Calculated properties

InNi<sub>2</sub> (No. 63), [100] axis strained uniaxially by +3%
functional: r²SCAN
longest Ni bond length in the first coordination shell: 2.836 angstrom
average Poisson strain: -1.241 %